DFT results

Calculations on Fe2AlB2 [Cmmm] with r2SCAN yield a volume of the conventional unit cell (Z = 2) of 90.60 Å³ and a volume per atom of 9.060 Å³.